First-principles data

formula, system, theory, wavenumber below which vibrational modes carry 50% of the heat current [1/cm], wavenumber below which vibrational modes carry 90% of the heat current [1/cm]
geikielite (magnesium titanate), at a temperature of 600 K, r2SCAN meta-GGA, 104, 309